Simulation summary

According to r2SCAN+rVV10, Ag2Cl6IrRb (R-3) has an average Bader volume of Rb of 28.2 Å³, an average Bader volume of Ag of 19.9 Å³, an average Bader volume of Ir of 14.7 Å³ and an average Bader volume of Cl of 27.6 Å³.